| Crystal | Space group | Theory | Reflectivity (450 nm) [%] | Reflectivity (550 nm) [%] | Reflectivity (633 nm) [%] | Reflectivity (650 nm) [%] |
|---|---|---|---|---|---|---|
| NiAl6Ge2 | #189 | r²SCAN | 69 | 67 | 66 | 66 |
| LaNiCuZn2 | #44 | r²SCAN | 61 | 64 | 67 | 67 |
| Mg2Pd4Pt2B | I4/mmm | r²SCAN | 58 | 63 | 67 | 67 |
| Ca3PtIn3Ge2 | #189 | r²SCAN | 56 | 59 | 51 | 50 |
| ScFe3B2 | #191 | r²SCAN | 48 | 57 | 58 | 59 |
| AcOs2Si2 | #139 | r²SCAN | 39 | 38 | 35 | 35 |
| Ti4TaC5 | #87 | r²SCAN | 45 | 45 | 45 | 44 |
| Ca2Fe2O7 | #227 | r2SCAN+U | 42 | 38 | 40 | 39 |
| CaPd6Sn | #187 | r²SCAN | 50 | 58 | 61 | 63 |
| V3WMo8 | #71 | r²SCAN | 58 | 58 | 58 | 59 |
| Ni2AuIn | #123 | r²SCAN | 48 | 54 | 57 | 58 |
| CaLa3Pt2 | #26 | r²SCAN | 38 | 53 | 60 | 61 |
| La5PTe4 | I4/mmm | r2SCAN+rVV10 | 21 | 19 | 15 | 14 |
| CaLaCuSi3 | #69 | r²SCAN | 45 | 45 | 42 | 41 |
| Mg2Pt4Zn3 | #12 | r²SCAN | 53 | 59 | 61 | 60 |
| AcPdPt2Ga2 | #164 | r²SCAN | 52 | 58 | 58 | 60 |
| ZrNbP | #62 | r²SCAN | 51 | 55 | 55 | 55 |
| La8RuAu2 | #12 | r²SCAN | 57 | 62 | 63 | 63 |
| ScMgIrZn | #216 | r²SCAN | 45 | 35 | 49 | 53 |
| ScNi2RuB | #123 | r²SCAN | 50 | 57 | 59 | 58 |
| Cu3MoS4 | P-43m | r²SCAN | 38 | 30 | 25 | 28 |
| Nb5GaP2 | I4/mcm | r²SCAN | 49 | 54 | 56 | 57 |
| MgRhCuIn | #47 | r²SCAN | 44 | 46 | 51 | 53 |
| CuGaTiTe3 | #11 | r2SCAN+rVV10 | 43 | 48 | 50 | 50 |